Simulation summary

Crystal & Symmetry & Functional & Result \\
\hline
trigonal ReMoWS9 & #156 & PET-MAD-S 1.6 (machine-learned potential) & unit cell volume 315.3 Å³; number of atoms in the cell 12 \\
cubic VIr7 & #225 & r2SCAN & unit cell volume 449.3 Å³; number of atoms in the cell 32; volume per atom 14.04 Å³ \\